Simulation summary

We ran HSE on O$_3$Rb$_2$Ti [Cmce, orthorhombic] and found that its calculated electronic band gap is 5.5 eV.
When GeMg$_6$Te$_8$ [Imm2, orthorhombic] is calculated with r2SCAN+rVV10, the calculated electronic band gap is 0.0 eV.
We ran GW (G0W0 from PBE) on half-Heusler GePdZr and found that its calculated electronic band gap is 0.9 eV.
We ran r²SCAN on Ni4Al3Ge [Im-3m] and found that its calculated electronic band gap is 0.0 eV.
When C$_3$Mo$_4$Si [Pmm2, orthorhombic] is calculated with MS-PBEl, the calculated electronic band gap is 0.0 eV.
We ran DD-PBE0 on C$_3$O$_8$Si [C2, monoclinic] and found that its calculated electronic band gap is 11.3 eV.
When Cs$_2$PdSe$_8$ [I4$_1$/acd, tetragonal] (lattice parameters and atomic positions from r2SCAN+rVV10) is calculated with HSE06 with spin-orbit coupling, the calculated electronic band gap is 2.0 eV.
When ScHfAu4 [P4/mmm] is calculated with r²SCAN, the calculated electronic band gap is 0.0 eV.
We ran HSE on O$_{24}$P$_6$Sn$_4$Sr [R-3, rhombohedral] and found that its calculated electronic band gap is 5.8 eV.
We ran r2SCAN+rVV10 on As$_4$Ta$_5$ [I4/m, tetragonal] and found that its calculated electronic band gap is 0.0 eV.
We ran DD-r2SCANH on F$_6$Pb$_2$Zn [I4/mmm, tetragonal] (in the unit cell of Ba$_2$ZnF$_6$) and found that its calculated electronic band gap is 6.8 eV.
We ran HSE on C$_{20}$H$_{14}$OS [P2$_1$/m, monoclinic] and found that its calculated electronic band gap is 1.9 eV.
We ran r2SCAN+D3(BJ) on the MgO$_4$S(100) surface [I-4, tetragonal] (13.1 Å thick film) and found that its calculated electronic band gap is 5.6 eV.
When Br$_6$SnTl$_2$ [I4/m, tetragonal] is calculated with HSE, the calculated electronic band gap is 2.3 eV.
We ran HSE on NaO$_2$Y [R-3m, rhombohedral] and found that its calculated electronic band gap is 6.0 eV.
When Pd$_7$Ta [I4/mmm, tetragonal] (biaxially strained by +1.5% in the (110) plane) is calculated with r²SCAN, the calculated electronic band gap is 0.0 eV.
We ran r2SCAN+rVV10 on Te$_3$Ti$_2$ [Pbcn, orthorhombic] and found that its calculated electronic band gap is 0.0 eV.
We ran GW (G0W0 from r2SCAN) on hexacelsian (Al$_2$BaO$_8$Si$_2$) [P-3, trigonal] and found that its calculated electronic band gap is 8.3 eV.
When AsNiTe [Pmn2$_1$, orthorhombic] is calculated with r²SCAN, the calculated electronic band gap is 0.0 eV.
We ran r²SCAN on CaFeSi [P4/nmm] and found that its calculated electronic band gap is 0.0 eV.
We ran r²SCAN on BaO$_6$OsSc [P312, trigonal] and found that its calculated electronic band gap is 0.0 eV.
When Cm2Br3 [C2/m] is calculated with HSE, the calculated electronic band gap is 1.1 eV.
We ran r2SCAN+D3(BJ) on C$_3$H$_{12}$InN [R3m, rhombohedral] and found that its calculated electronic band gap is 5.4 eV.
When CoTaZn [Cmcm, orthorhombic] is calculated with r²SCAN, the calculated electronic band gap is 0.0 eV.